Calculated properties

| compound | functional | interfacial energy per unit area (γ_int) [J/m²] |
|---|---|---|
| VNi2Ga on InAlAs2(110) | r2SCAN | 0.86 |
| Li on BP(110) | r2SCAN | -0.64 |
| TiN on GaAs(110) | r2SCAN | 1.77 |
| Zr2Si on Si(001), with segregated Al | r2SCAN | 0.60 |